DFT results

We ran r2SCAN meta-GGA on the AgCa$_{5}$O$_{6}$(131) surface (C2/m) (outermost layer AgCa5O6, subsurface AgCa5O6) and found that its outer atoms move out from slab middle (Ca) is 0.00 Å, its outer atoms move out from slab middle (O) is 0.00 Å and its outer atoms move out from slab middle (Ag) is 0.02 Å.

We ran r²SCAN+rVV10 on vacancy-ordered double perovskite rubidium hexabromotellurate (Fm$\bar{3}$m) and found that its nearest neighbours (Te–Br) is 2.71 Å and its nearest neighbours (Rb–Br) is 3.78 Å.

When Y$_{2}$BaK$_{7}$B$_{15}$O$_{30}$ (R32) is calculated with r2SCAN meta-GGA, the electron density of states mass is 0.64 m_e, the effective density of conduction states at 300 K is 1.3e+19 per cm³, the distance to the next conduction band is 0.91 eV, the hole mass is 5.9 m_e, the hole density of states mass is 13 m_e and the effective density of valence states at 300 K is 1.1e+21 per cm³.

We ran r2SCAN meta-GGA on the L12 PdNi$_{3}$(111) surface (outermost layer PdNi3, subsurface PdNi3) and found that its surface energy is 1.8 J/m2.

When parsonsite (Pb$_{2}$UO$_{10}$P$_{2}$) is calculated with r2SCAN meta-GGA, the lattice thermal conductivity in its best direction at 300 K by the Boltzmann equation in r2SCAN is 1.28 W/(m K).

When Y-site Mg in YLaTe$_{3}$ (Cmcm) (growth conditions most conducive to defect formation) is calculated with r²SCAN+rVV10 with HSE06 band edges, the formation energy with Fermi level in mid gap is 0.38 eV.

We ran r²SCAN+rVV10 on C$_{11}$H$_{11}$BrO$_{2}$S (P$\bar{1}$) and found that its energy above hull is 274 meV/atom, its cohesive energy is 4.73 eV/atom and its density is 1.75 g/cm³.

When SnZrSb (Fddd) is calculated with r2SCAN meta-GGA, the electrons per atom (filled shells, Sb 5s) is 1.6, the band centre from the Fermi level (filled shells, Sb 5s) is -9.12 eV, the electrons per atom (filled shells, Sb 5p) is 3.4 and the band centre from the Fermi level (filled shells, Sb 5p) is -2.56 eV.

When Al on Si's site in Be2Si2AsP3 (C2) (in the growth that favours it most) is calculated with r²SCAN with HSE06 band edges, the formation energy with Fermi level at valence band top (charge 0) is 1.18 eV and the formation energy with Fermi level at valence band top (charge -1) is 1.24 eV.

When HgAu$_{4}$P$_{10}$ (R3m) is calculated with r2SCAN meta-GGA, the absorption of a small sphere in water (400 to 700 nm) is 6.4 μm²/μm³ and the absorption of a small sphere in water (700 to 1350 nm) is 7.7 μm²/μm³.

We ran r²SCAN+U on UHgBr$_{6}$ (P$\bar{1}$) and found that its hole mass (at 9° from [101]) is 13 m_e, its hole mass (at 10° from [110]) is 20 m_e and its hole mass (at 7° from [1−1−1]) is 49 m_e.

When L21 AlVNi$_{2}$ is calculated with r2SCAN meta-GGA, the mean Bader charge (Ni) is -1.41 e, the mean Bader charge (V) is 1.07 e and the mean Bader charge (Al) is 1.74 e.

We ran r²SCAN+U on Ni$_{3}$TeO$_{6}$ (nickel orthotellurate) (R3) and found that its specific heat at 300 K is 0.476 J/(g K).

We ran r2SCAN meta-GGA on Mn6Sn2CN (P4/mmm) and found that its quadrupole coupling size (N) is 0.375 MHz and its highest NQR line (N) is 0.281 MHz.

We ran SevenNet-0 (machine-learned potential) on Sc$_{5}$Ga$_{3}$N$_{7}$P (P3m1) (remark: without LO-TO splitting) and found that its top optical phonon is 653 cm-1.

When Al$_{5}$CoRu$_{5}$Nb (I$\bar{4}$m2) is calculated with DFT (PBEsol), the density of states within about 0.4 eV of the Fermi level is 0.594 states/eV per atom.

When Hf2Ga on diamond(110) is calculated with r2SCAN meta-GGA, the interface energy is 2.87 J/m².

When the BaCuPO$_{4}$F(001) surface (P2$_{1}$2$_{1}$2$_{1}$) (outermost layer BaO, subsurface O, from the bulk band edges) is calculated with r2SCAN meta-GGA, the surface ionization energy is 4.5 eV.

When C18H14N4 (P-1) is calculated with r²SCAN+rVV10 shifted to the HSE06 gap, the onset of direct absorption at 1 per μm is 3.78 eV, the calculated onset above band gap is 0.05 eV, the onset of direct absorption at 10 per μm is 3.79 eV, the direct absorption at 589 nm is 0.00 per μm and the efficiency of an ideal solar cell 0.5 μm thick by direct absorption is 0.3 %.

When UAsSe (P4/nmm) is calculated with r2SCAN meta-GGA, the reflectance (450 nm) is 32 %, the reflectance (550 nm) is 30 %, the reflectance (633 nm) is 43 % and the reflectance (650 nm) is 46 %.

When CH$_{8}$N$_{4}$O$_{4}$Te (P$\bar{1}$) (+2% equibiaxial strain in (100)) is calculated with HSE06+D3(BJ), the calculated smallest direct gap is 4.581 eV and the hole mass (harmonic mean over directions) is 2.617 m_e.

When PtTaSi (Pnma) is calculated with r2SCAN meta-GGA, the mean interband ε2 from 800 to 2500 nm is 24.

We ran r2SCAN meta-GGA on Ta$_{7}$AlN$_{8}$ (Fm$\bar{3}$m) and found that its states at Fermi level with spin-orbit coupling is 0.42 per eV per atom and its cohesive energy with spin-orbit coupling is 6.92 eV/atom.

We ran r2SCAN meta-GGA on Ga$_{2}$ZnGeN$_{4}$ (I$\bar{4}$2m) and found that its distance to the next valence band is 0.00 eV.